{"formula": "Au8Al3 with 13 of 32 Au atoms replaced by Ni", "xc": "r²SCAN", "remark": "it fails the test of stability", "excess volume relative to the pure elements [%]": -3.44, "heat of formation (ΔH_form) [eV/atom]": -0.301, "signed distance to the convex hull of competing phases (negative if stable) [eV/atom]": 0.074}
{"formula": "Ag3Sn with 5 of 18 Ag atoms replaced by Ni and 2 of 6 Sn atoms by Sb", "xc": "r²SCAN", "remark": "it fails the test of stability", "excess volume relative to the pure elements [%]": -8.64, "heat of formation (ΔH_form) [eV/atom]": 0.0272, "signed distance to the convex hull of competing phases (negative if stable) [eV/atom]": 0.15}
{"formula": "Ni3Sn with Cu on 9 of 18 Ni sites and Zn on 2 of 6 Sn sites", "xc": "r²SCAN", "remark": "it fails the test of stability", "excess volume relative to the pure elements [%]": -10.44, "heat of formation (ΔH_form) [eV/atom]": -0.0920, "signed distance to the convex hull of competing phases (negative if stable) [eV/atom]": 0.0609}
{"formula": "Pd20Sb7 with Al on 3 of 7 Sb sites", "xc": "r²SCAN", "excess volume relative to the pure elements [%]": -10.2, "heat of formation (ΔH_form) [eV/atom]": -0.533, "signed distance to the convex hull of competing phases (negative if stable) [eV/atom]": 0.013}
{"formula": "AuAl2 with Zn on 3 of 7 Au sites", "xc": "r²SCAN", "excess volume relative to the pure elements [%]": 10.3, "heat of formation (ΔH_form) [eV/atom]": -0.276, "signed distance to the convex hull of competing phases (negative if stable) [eV/atom]": 0.00027}
{"formula": "Ni13In9 with 6 of 13 Ni atoms replaced by Ag", "xc": "r²SCAN", "excess volume relative to the pure elements [%]": -10.6, "heat of formation (ΔH_form) [eV/atom]": -0.0668, "signed distance to the convex hull of competing phases (negative if stable) [eV/atom]": 0.095}
{"formula": "Fe3Sn2", "xc": "r²SCAN", "excess volume relative to the pure elements [%]": -9.06, "heat of formation (ΔH_form) [kJ/mol]": 9.85, "signed distance to the convex hull of competing phases (negative if stable) [kJ/mol]": 10.0}
{"formula": "Ni3Al with 2 of 5 Al atoms replaced by Bi", "xc": "r²SCAN", "remark": "it fails the test of stability", "excess volume relative to the pure elements [%]": -14.0, "heat of formation (ΔH_form) [eV/atom]": -0.153, "signed distance to the convex hull of competing phases (negative if stable) [eV/atom]": 0.102}
{"formula": "Pt3Sn with 1 of 5 Sn atoms replaced by Ga", "xc": "r²SCAN", "excess volume relative to the pure elements [%]": -10.6, "heat of formation (ΔH_form) [eV/atom]": -0.435, "signed distance to the convex hull of competing phases (negative if stable) [eV/atom]": 0.00061}
{"formula": "Cu10Sn3 with 6 of 20 Cu atoms replaced by Zn and 2 of 6 Sn atoms by In", "xc": "r²SCAN", "excess volume relative to the pure elements [%]": -7.44, "heat of formation (ΔH_form) [eV/atom]": 0.0011, "signed distance to the convex hull of competing phases (negative if stable) [eV/atom]": 0.0758}
{"formula": "PtIn2", "xc": "r²SCAN", "excess volume relative to the pure elements [%]": -3.24, "heat of formation (ΔH_form) [kJ/mol]": -176.1, "signed distance to the convex hull of competing phases (negative if stable) [kJ/mol]": -14.4, "E-modulus [GPa]": 85.1, "modulus of hydrostatic compression [GPa]": 108, "rigidity modulus [GPa]": 31}
{"formula": "Pd3Bi with 12 of 24 Pd atoms replaced by Au and 4 of 8 Bi atoms by Sb", "xc": "r²SCAN", "remark": "it fails the test of stability", "excess volume relative to the pure elements [%]": -10.3, "heat of formation (ΔH_form) [eV/atom]": -0.173, "signed distance to the convex hull of competing phases (negative if stable) [eV/atom]": 0.074}